Calculations on PtTi2SiGe (Pmc21) with HSE06 yield a volume of the unit cell of 150.5 Å³ and a number of atoms in the cell of 10.

With MACE-MPA-0 (machine-learned potential), we obtain for HfGaAlMgO6 (R3) a unit cell volume (hexagonal axes, Z = 3) of 313.4 Å³.